## AgMg2GaS4 (I-42m), Ga-site vacancy, in the growth limit that most favours this defect
r²SCAN with HSE06 band edges results
remark: further charges may be stable
E_form at the VBM (q = -3): 9.17 eV

## InAlO3 (P63/mmc)
r²SCAN results
1D u_rms(In) at 298 K: 0.063 angstrom
1D u_rms(Al) at 298 K: 0.058 angstrom
1D u_rms(O) at 298 K: 0.067 angstrom

## KGaPu2Cl8 (P2/m)
HSE06 results
computed bandgap: 2.82 eV

## film of cubic InP (110) on cubic Rb2TeCl6 (110)
r²SCAN+rVV10 results
W_sep: 0.58 J m⁻²
shortest nearest-neighbor distance across the interface: 2.46 angstrom
interface dipole barrier: 0.52 eV

## K2NiF4-type SrLaCoO4 (I4mm)
r²SCAN+U results
remark: without LO-TO splitting
highest-frequency Γ mode without LO–TO splitting: 575 1/cm

## Ca3Zn2Sb4 (C2/m)
r²SCAN+rVV10 results
total DOS at the Fermi energy calculated with SOC: 0.16 per eV per atom

## Zn3(AsO4)2·8H2O (C2/m)
r²SCAN and r²SCAN+rVV10 results
static ε_r: 6.7

## film of tetragonal TaAs (001) on orthorhombic NiSi (001)
r²SCAN+rVV10 results
shortest nearest-neighbor distance across the interface: 2.44 angstrom

## Cu3TaTe4 (P-43m)
r²SCAN+rVV10 results
average volume per atom: 25.7 Å^3/atom

## La8Au2In (C2/m)
r²SCAN results
Fermi-level DOS projected onto La 5d orbitals (per eV per La atom): 1.08
Fermi-level DOS projected onto La 4f orbitals (per eV per La atom): 0.12
Fermi-level DOS projected onto Au 5d orbitals (per eV per Au atom): 0.092
Fermi-level DOS projected onto In 5s orbitals (per eV per In atom): 0.031
Fermi-level DOS projected onto In 5p orbitals (per eV per In atom): 0.47

## ZnCuAl4O8 (F-43m)
r²SCAN results
magnetic moment: 0.07 μB/atom

## La3Ni2In7 (Cmmm)
r²SCAN results
unscreened free-carrier plasma energy ħω_p: 3.36 eV
smallest principal value of unscreened ħω_p: 1.94 eV
lowest plasmon frequency: 11.83 eV
localised surface plasmon Q factor (−ε_1/ε_2) for 633 nm light: 0.08
solar-weighted absorptance of an optically thick sample: 41 %
luminous transmittance of a 10 nm thick film: 27 %

## Cu2MgSiS3Te (Cm)
HSE06 results
electron effective mass m*: 0.28 m0

## KAuS (Cmcm)
HSE06 results
ion-clamped dielectric constant: 4.32
index of refraction (n): 2.08
refractive index anisotropy (Δn): 0.478
reflectivity below the band gap: 0.123
electronic contribution to the polarizability: 9.88 Å³ per formula unit

## LuNi3Si2 (P6/mmm)
BEEF-vdW results
DOS within ~0.2 eV of E_F: 0.673 states/eV per atom

## TiVBr6 (P-31m)
PET-OMat-S+D3(BJ) (machine-learned potential) results
heat of formation: -1.34 eV per atom